ZnAuAgBa2 (space group P21/m)
functional: r2SCAN
width of the hyperbolic region: 0.00 eV
average interband ε₂ between 800 and 2500 nm: 37

Mg3Pt2Au (space group P4/mmm)
functional: r2SCAN
width of the hyperbolic region: 0.00 eV
average interband ε₂ between 800 and 2500 nm: 42

SnAuSr (space group P-6m2)
functional: r2SCAN
width of the hyperbolic region: 0.20 eV
average interband ε₂ between 800 and 2500 nm: 11

SrLaNi4Si2 (space group P-6m2)
functional: r2SCAN
width of the hyperbolic region: 0.25 eV
average interband ε₂ between 800 and 2500 nm: 19

Zn2PdLa8 (space group C2/m)
functional: r2SCAN
width of the hyperbolic region: 0.00 eV
average interband ε₂ between 800 and 2500 nm: 54

Ca2Ni3PdSb4 (space group P-4m2)
functional: r2SCAN
width of the hyperbolic region: 0.00 eV
average interband ε₂ between 800 and 2500 nm: 31

Fe3ZrGe2 (space group P63/mmc)
functional: r2SCAN
width of the hyperbolic region: 0.00 eV
average interband ε₂ between 800 and 2500 nm: 38

Ga6PdMg (space group C2/m)
functional: r2SCAN
width of the hyperbolic region: 0.00 eV
average interband ε₂ between 800 and 2500 nm: 73

Zn2Mg4Y (space group P42/mnm)
functional: r2SCAN
width of the hyperbolic region: 0.00 eV
average interband ε₂ between 800 and 2500 nm: 57

RuNiMg2Ge2 (space group Ibam)
functional: r2SCAN
width of the hyperbolic region: 0.00 eV
average interband ε₂ between 800 and 2500 nm: 28

ScNi9Zn2 (space group P4/mmm)
functional: r2SCAN
width of the hyperbolic region: 0.00 eV
average interband ε₂ between 800 and 2500 nm: 52

Pt2ZrY2 (space group P4/mbm)
functional: r2SCAN
width of the hyperbolic region: 0.00 eV
average interband ε₂ between 800 and 2500 nm: 33

ScMg2Sn3 (space group Cmmm)
functional: r2SCAN
width of the hyperbolic region: 0.00 eV
average interband ε₂ between 800 and 2500 nm: 46

Sc6C2Se3S (space group C2/m)
functional: r2SCAN
width of the hyperbolic region: 0.33 eV
average interband ε₂ between 800 and 2500 nm: 1.1

Ga8ZnY2 (space group P4/mmm)
functional: r2SCAN
width of the hyperbolic region: 0.00 eV
average interband ε₂ between 800 and 2500 nm: 62

La3CoIn (space group P63/mmc)
functional: r2SCAN
width of the hyperbolic region: 0.00 eV
average interband ε₂ between 800 and 2500 nm: 43

Zn5NiZr (space group P4/mmm)
functional: r2SCAN
width of the hyperbolic region: 0.00 eV
average interband ε₂ between 800 and 2500 nm: 30

iota-phase Ce7O12
functional: r2SCAN+U
width of the hyperbolic region: 0.00 eV
average interband ε₂ between 800 and 2500 nm: 0.51

Sn2Rh3Ac (space group P6/mmm)
functional: r2SCAN
width of the hyperbolic region: 0.00 eV
average interband ε₂ between 800 and 2500 nm: 30

Zn2IrLa (space group Cmcm)
functional: r2SCAN
width of the hyperbolic region: 0.00 eV
average interband ε₂ between 800 and 2500 nm: 30

PbAuSm (space group P63/mmc)
functional: r2SCAN
width of the hyperbolic region: 0.01 eV
average interband ε₂ between 800 and 2500 nm: 41

Sn4AuPt3Sr2 (space group P-4m2)
functional: r2SCAN
width of the hyperbolic region: 0.00 eV
average interband ε₂ between 800 and 2500 nm: 34

BaRh2Ga5 (space group Immm)
functional: r2SCAN
width of the hyperbolic region: 0.00 eV
average interband ε₂ between 800 and 2500 nm: 34

Ga8ZnMg2 (space group P4/mmm)
functional: r2SCAN
width of the hyperbolic region: 0.00 eV
average interband ε₂ between 800 and 2500 nm: 82

Al11RhBa (space group C2/m)
functional: r2SCAN
width of the hyperbolic region: 0.00 eV
average interband ε₂ between 800 and 2500 nm: 68

Al5ZnY6 (space group Cmmm)
functional: r2SCAN
width of the hyperbolic region: 0.00 eV
average interband ε₂ between 800 and 2500 nm: 17

Au2ZrSc (space group Pm)
functional: r2SCAN
width of the hyperbolic region: 0.00 eV
average interband ε₂ between 800 and 2500 nm: 39

Ni2LuSi2 (space group I4/mmm)
functional: r2SCAN
width of the hyperbolic region: 0.00 eV
average interband ε₂ between 800 and 2500 nm: 29

SnGaAgSc (space group Pmmm)
functional: r2SCAN
width of the hyperbolic region: 0.00 eV
average interband ε₂ between 800 and 2500 nm: 33

Ni7Ga2Ge2 (space group P-6m2)
functional: r2SCAN
width of the hyperbolic region: 0.00 eV
average interband ε₂ between 800 and 2500 nm: 37

Al2AgPd2Sc (space group P-3m1)
functional: r2SCAN
width of the hyperbolic region: 0.00 eV
average interband ε₂ between 800 and 2500 nm: 32

GaNiSr (space group P4/nmm)
functional: r2SCAN
width of the hyperbolic region: 0.00 eV
average interband ε₂ between 800 and 2500 nm: 26